First-principles data

Q: What does r²SCAN + SOC give for electrons in MgB2O4 in C2/c?
A: The (PF/τ)_max (300 K) is 3.3 ×10¹⁰ W/(m K² s), the (PF/τ)_max (600 K) is 9.0 ×10¹⁰ W/(m K² s) and the (PF/τ)_max (900 K) is 16 ×10¹⁰ W/(m K² s).

Q: What does r²SCAN + SOC give for free carriers (electrons) in ordered Mg₀.₂Hg₀.₈Se in I4̄m2, No. 119 (remark: The undoped crystal's own electrons and holes change the coefficient by 10 μV/K or more up to 10¹⁸ per cm³ at 300 K, up to 10¹⁸ at 600 K and up to 10¹⁹ at 900 K, and the second set's often at heavier doping and lower temperature too. Those values hang on the gap, and on giving electrons and holes the same relaxation time. r2SCAN can close a real gap. HSE06 gives these bands a gap of 0.32 eV)?
A: The (PF/τ)_max (300 K) is 0.54 ×10¹⁰ W/(m K² s), the (PF/τ)_max (600 K) is 1.9 ×10¹⁰ W/(m K² s) and the (PF/τ)_max (900 K) is 3.8 ×10¹⁰ W/(m K² s).

Task: estimate the r²SCAN + SOC result for free carriers (electrons) in BaZn₂Sb₂ in Pnma, No. 62 (remark: The undoped crystal's own electrons and holes change the coefficient by 10 μV/K or more up to 10¹⁹ per cm³ at 300 K, up to 10²⁰ at 600 K and up to 10²⁰ at 900 K, and the second set's often at heavier doping and lower temperature too. Those values hang on the overlap, and on giving electrons and holes the same relaxation time. r2SCAN can close a real gap. HSE06 gives these bands a gap of 0.05 eV).
Answer: (PF/τ)_max (300 K) 4.5 ×10¹⁰ W/(m K² s), (PF/τ)_max (600 K) 14 ×10¹⁰ W/(m K² s) and (PF/τ)_max (900 K) 25 ×10¹⁰ W/(m K² s)

Q: What does HSE06 + SOC give for free carriers (electrons) in tritin octafluoride in P2₁/c, No. 14?
A: The (PF/τ)_max (300 K) is 14 ×10¹⁰ W/(m K² s), the (PF/τ)_max (600 K) is 33 ×10¹⁰ W/(m K² s) and the (PF/τ)_max (900 K) is 45 ×10¹⁰ W/(m K² s).

Task: estimate the r²SCAN + SOC result for free carriers (electrons) in lead(IV) oxide in Pnma, No. 62 (remark: The undoped crystal's own electrons and holes change the coefficient by 10 μV/K or more up to 10¹⁹ per cm³ at 300 K, up to 10¹⁹ at 600 K and up to 10²⁰ at 900 K, and the second set's often at heavier doping and lower temperature too. Those values hang on the overlap, and on giving electrons and holes the same relaxation time. r2SCAN can close a real gap).
Answer: (PF/τ)_max (300 K) 0.87 ×10¹⁰ W/(m K² s) and (PF/τ)_max (900 K) 5.4 ×10¹⁰ W/(m K² s)

Task: estimate the HSE06 + SOC result for free carriers (electrons) in YSc(BO₃)₂ in R3̄, No. 148.
Answer: (PF/τ)_max (300 K) 14 ×10¹⁰ W/(m K² s), (PF/τ)_max (600 K) 30 ×10¹⁰ W/(m K² s) and (PF/τ)_max (900 K) 37 ×10¹⁰ W/(m K² s)

Task: estimate the HSE06 + SOC result for hole transport in ordered CuIn₀.₅Ga₀.₅Te₂ in I4̄, No. 82.
Answer: maximum power factor divided by relaxation time at 600 K with a Seebeck coefficient magnitude of at least 100 μV/K 15 ×10¹⁰ W/(m K² s) and maximum power factor divided by relaxation time at 900 K with a Seebeck coefficient magnitude of at least 100 μV/K 32 ×10¹⁰ W/(m K² s)

Task: estimate the HSE06 + SOC result for hole transport in 3R-tungsten disulphide in R3m, No. 160.
Answer: maximum power factor divided by relaxation time at 300 K with a Seebeck coefficient magnitude of at least 100 μV/K 3.3 ×10¹⁰ W/(m K² s), maximum power factor divided by relaxation time at 600 K with a Seebeck coefficient magnitude of at least 100 μV/K 9.4 ×10¹⁰ W/(m K² s) and maximum power factor divided by relaxation time at 900 K with a Seebeck coefficient magnitude of at least 100 μV/K 26 ×10¹⁰ W/(m K² s)

Q: What does HSE06 + SOC give for holes in Sb2Se3 in Fdd2?
A: The (PF/τ)_max (300 K) is 19 ×10¹⁰ W/(m K² s), the (PF/τ)_max (600 K) is 51 ×10¹⁰ W/(m K² s) and the (PF/τ)_max (900 K) is 74 ×10¹⁰ W/(m K² s).

Task: estimate the HSE06 + SOC result for hole transport in Sr₃In₅ in Cmcm, No. 63.
Answer: (PF/τ)_max (300 K) 0.38 ×10¹⁰ W/(m K² s), (PF/τ)_max (600 K) 2.0 ×10¹⁰ W/(m K² s) and (PF/τ)_max (900 K) 5.0 ×10¹⁰ W/(m K² s)

Q: What does HSE06 + SOC give for electrons in HfNCl in R-3m?
A: The (PF/τ)_max (300 K) is 13 ×10¹⁰ W/(m K² s), the (PF/τ)_max (600 K) is 27 ×10¹⁰ W/(m K² s) and the (PF/τ)_max (900 K) is 39 ×10¹⁰ W/(m K² s).

Task: estimate the HSE06 + SOC result for free carriers (electrons) in C₄H₈BNaO₄ in C2/c, No. 15.
Answer: (PF/τ)_max (300 K) 6.8 ×10¹⁰ W/(m K² s), (PF/τ)_max (600 K) 17 ×10¹⁰ W/(m K² s) and (PF/τ)_max (900 K) 27 ×10¹⁰ W/(m K² s)

Q: What does r²SCAN + SOC give for free carriers (electrons) in cubic perovskite strontium metagermanate (remark: The undoped crystal's own electrons and holes change the coefficient by 10 μV/K or more up to 10¹⁸ per cm³ at 900 K, and the second set's often at heavier doping and lower temperature too. Those values hang on the gap, and on giving electrons and holes the same relaxation time. r2SCAN usually makes a gap too narrow. HSE06 gives these bands a gap of 2.01 eV)?
A: The (PF/τ)_max (300 K) is 1.7 ×10¹⁰ W/(m K² s), the (PF/τ)_max (600 K) is 4.8 ×10¹⁰ W/(m K² s) and the (PF/τ)_max (900 K) is 8.8 ×10¹⁰ W/(m K² s).

Task: estimate the r²SCAN + SOC result for free carriers (electrons) in Ca₄PtO₆ in R3̄c, No. 167.
Answer: (PF/τ)_max (300 K) 19 ×10¹⁰ W/(m K² s), (PF/τ)_max (600 K) 32 ×10¹⁰ W/(m K² s) and (PF/τ)_max (900 K) 34 ×10¹⁰ W/(m K² s)

Q: What does HSE06 + SOC give for free carriers (electrons) in cubic Sr₂ZnMoO₆?
A: The (PF/τ)_max (300 K) is 21 ×10¹⁰ W/(m K² s), the (PF/τ)_max (600 K) is 45 ×10¹⁰ W/(m K² s) and the (PF/τ)_max (900 K) is 54 ×10¹⁰ W/(m K² s).

Q: What does HSE06 + SOC give for hole transport in Y₆TeO₁₂ in R3̄, No. 148?
A: The (PF/τ)_max (300 K) is 18 ×10¹⁰ W/(m K² s), the (PF/τ)_max (600 K) is 21 ×10¹⁰ W/(m K² s) and the (PF/τ)_max (900 K) is 20 ×10¹⁰ W/(m K² s).